DFT results

a learned potential, harmonic, on a structure that the potential relaxed and DFT didn't predicts that AgGa2Al2 (I4/mmm, #139) has a frequency of the softest zone-centre optic mode with a machine-learning interatomic potential (negative when imaginary) of 28 cm^-1, a MLIP highest zone-center phonon frequency without the non-analytical correction of 286 cm^-1, a lowest phonon frequency at cell-doubling wavevectors from a machine-learning potential (negative if imaginary) of -4 cm^-1 and a highest phonon wavenumber calculated with a machine-learning force field of 294 cm^-1.
PET-MAD, harmonic, on a structure that the potential relaxed and DFT didn't gives CaIn2TiO6 (Pc) a frequency of the softest zone-centre optic mode with a machine-learning interatomic potential (negative when imaginary) of 39 cm^-1, a MLIP highest zone-center phonon frequency without the non-analytical correction of 791 cm^-1, a lowest phonon frequency at cell-doubling wavevectors from a machine-learning potential (negative if imaginary) of 19 cm^-1, a frequency of the most unstable phonon mode with a machine-learned interatomic potential (negative, or 0 if all modes are stable) of 0 cm^-1, a highest phonon wavenumber calculated with a machine-learning force field of 810 cm^-1 and an average phonon frequency from a machine-learning interatomic potential of 341 cm^-1.
a learned potential, harmonic, on a structure that the potential relaxed and DFT didn't predicts that La3Lu5Pd4 (P4/mmm) (element: La, at: X) has a frequency of the softest zone-centre optic mode with a machine-learning interatomic potential (negative when imaginary) of 24 cm^-1, a MLIP highest zone-center phonon frequency without the non-analytical correction of 139 cm^-1, a lowest phonon frequency at cell-doubling wavevectors from a machine-learning potential (negative if imaginary) of 11 cm^-1, a frequency of the most unstable phonon mode with a machine-learned interatomic potential (negative, or 0 if all modes are stable) of 0 cm^-1, a highest phonon wavenumber calculated with a machine-learning force field of 139 cm^-1 and an average phonon frequency from a machine-learning interatomic potential of 82 cm^-1.
PET-MAD, harmonic, on a structure that the potential relaxed and DFT didn't predicts that NiSc2O5 (C2/m) has a frequency of the softest zone-centre optic mode with a machine-learning interatomic potential (negative when imaginary) of 184 cm^-1, a MLIP highest zone-center phonon frequency without the non-analytical correction of 698 cm^-1, a lowest phonon frequency at cell-doubling wavevectors from a machine-learning potential (negative if imaginary) of 80 cm^-1, a frequency of the most unstable phonon mode with a machine-learned interatomic potential (negative, or 0 if all modes are stable) of 0 cm^-1, a highest phonon wavenumber calculated with a machine-learning force field of 712 cm^-1 and an average phonon frequency from a machine-learning interatomic potential of 406 cm^-1.